Simulation summary

Crystal  Symmetry  Functional  Result
BaCuSn4  #63  r2SCAN  interband ε_2 at 0.5 eV 147; interband ε_2 at 0.75 eV 81; interband ε_2 at 1 eV 54; interband ε_2 at 1.25 eV 38; interband ε_2 at 1.5 eV 28; interband ε_2 at 2 eV 19
Sr2Zn3Ga4Ge  #115  r2SCAN  interband ε_2 at 0.5 eV 76; interband ε_2 at 0.75 eV 40; interband ε_2 at 1 eV 23; interband ε_2 at 1.25 eV 16; interband ε_2 at 1.5 eV 21; interband ε_2 at 2 eV 20
Zr2SnN  P63/mmc  r2SCAN  interband ε_2 at 3 eV 13; interband ε_2 at 5 eV 7.8
ScNi4Cd  #216  r2SCAN  interband ε_2 at 0.5 eV 85; interband ε_2 at 0.75 eV 75; interband ε_2 at 1 eV 42; interband ε_2 at 1.25 eV 44; interband ε_2 at 1.5 eV 36; interband ε_2 at 2 eV 15
ScHf3Ir12  #123  r2SCAN  interband ε_2 at 0.5 eV 60; interband ε_2 at 0.75 eV 38; interband ε_2 at 1 eV 36; interband ε_2 at 1.25 eV 45; interband ε_2 at 1.5 eV 25; interband ε_2 at 2 eV 23
Sr2ScRh4As3  #115  r2SCAN  interband ε_2 at 3 eV 14; interband ε_2 at 5 eV 6.7
Ba2Pt4ZnIn3  #115  r2SCAN  interband ε_2 at 0.5 eV 57; interband ε_2 at 0.75 eV 40; interband ε_2 at 1 eV 33; interband ε_2 at 1.25 eV 26; interband ε_2 at 1.5 eV 19; interband ε_2 at 2 eV 12
HfPt5Al  P4/mmm  r2SCAN  interband ε_2 at 0.5 eV 10; interband ε_2 at 0.75 eV 9.1; interband ε_2 at 1 eV 14; interband ε_2 at 1.25 eV 14; interband ε_2 at 1.5 eV 17; interband ε_2 at 2 eV 37
Zr3NiIr2Zn2Ga  #38  r2SCAN  interband ε_2 at 3 eV 15; interband ε_2 at 5 eV 11
PdAg6Au2  #12  r2SCAN  interband ε_2 at 3 eV 4.8; interband ε_2 at 5 eV 3.7
HfTi3Pd2  #99  r2SCAN  interband ε_2 at 3 eV 11; interband ε_2 at 5 eV 10
LaPd2ZnGa  I-4m2  r2SCAN  interband ε_2 at 0.5 eV 91; interband ε_2 at 0.75 eV 45; interband ε_2 at 1 eV 32; interband ε_2 at 1.25 eV 26; interband ε_2 at 1.5 eV 17; interband ε_2 at 2 eV 11